Simulation summary

r²SCAN run on tetragonal Hg2Mg5Rh4 in I4/mmm, no. 139 finished: unit cell volume = 359.5 Å³, number of atoms in the cell = 22
PBEsol+D3(BJ) run on rhombohedral ordered Hg0.5Zn0.5Se0.5Te0.5 in R3m, no. 160 finished: unit cell volume (hexagonal axes) = 328.8 Å³, number of atoms in the cell = 12
r²SCAN run on BaPO3F in P21/c finished: unit cell volume = 720.5 Å³, number of atoms in the cell = 48, volume per atom = 15.01 Å³
r²SCAN run on CsCl-type YZn finished: unit cell volume (Z = 1) = 45.36 Å³
rVV10 run on hexagonal MoNbTe4 in P-6m2, no. 187 finished: unit cell volume (Z = 1) = 163.0 Å³
PBE+U run on monoclinic AgBaF7V in C2, no. 5 finished: unit cell volume = 629.6 Å³, number of atoms in the cell = 40
MACE-MPA-0 (machine-learned potential) run on tetragonal CrN5Ti2Zr2 in I4/mmm, no. 139 finished: unit cell volume (20 atoms) = 214.1 Å³
GGA-PBEsol run on tetragonal Li2Sn5 in P4/mbm, no. 127 finished: unit cell volume (14 atoms) = 321.0 Å³
MACE-MPA-0 (machine-learned potential) run on InAlBi2 in Pmn21 finished: unit cell volume = 288.8 Å³, number of formula units Z = 2
r²SCAN run on hexagonal As3Ba2Cu6 in P-62m, no. 189 finished: unit cell volume (11 atoms) = 234.5 Å³
r²SCAN run on orthorhombic B8MgY in Pmc21, no. 26 finished: unit cell volume = 198.6 Å³, number of formula units Z = 2
r²SCAN run on rutile F2Zn in P42/mnm, no. 136 finished: unit cell volume (Z = 2) = 69.42 Å³
GGA-PBEsol run on monoclinic HfNb2O8Zr in Pm, no. 6 finished: unit cell volume = 131.0 Å³, number of formula units Z = 1
r²SCAN run on monoclinic CuLa2NbO6 in P21/c, no. 14 finished: unit cell volume (Z = 2) = 273.4 Å³, volume per atom = 13.67 Å³
HSE run on orthorhombic Br4CdNa2 in Cmmm, no. 65 finished: unit cell volume (14 atoms) = 421.5 Å³
DFT-LDA run on trigonal Be2MgP2 in P-3m1, no. 164 finished: unit cell volume (Z = 1) = 68.82 Å³
r²SCAN run on hexagonal Cu3Pd12Sn4 in P63/m, no. 176 finished: unit cell volume = 585.2 Å³, number of atoms in the cell = 38
PET-OMat-S (machine-learned potential) run on half-Heusler CoSbTa finished: unit cell volume (12 atoms) = 212.9 Å³, volume per atom = 17.74 Å³
r2SCAN+U run on triclinic La5NiO16Re3 in P-1, no. 2 finished: unit cell volume (25 atoms) = 321.8 Å³
HSE run on orthorhombic BrF3K2Pd in Amm2, no. 38 finished: unit cell volume (Z = 2) = 296.4 Å³
r²SCAN run on Hf4CuP in P4/mcc finished: unit cell volume = 216.8 Å³, number of atoms in the cell = 12, volume per atom = 18.07 Å³
SCAN+rVV10 run on hexagonal KO2Y in P63/mmc, no. 194 finished: unit cell volume (8 atoms) = 126.6 Å³
BLYP run on rhombohedral H6IrLa in R-3m, no. 166 finished: unit cell volume (hexagonal axes, 24 atoms) = 240.1 Å³
r2SCAN+U run on monoclinic Ac2CoFeO6 in C2/m, no. 12 finished: unit cell volume = 241.8 Å³, number of atoms in the cell = 20